Mg3HgZn2S6 [P1, No. 1] (40% unlike-species pairs, Cm ordering) was studied in WC (remark: doubtful: it includes the strain energy of another functional's geometry), where its total energy minus that of the Cm configuration in which 33% of pairs are unlike equals 1.731 meV atom⁻¹.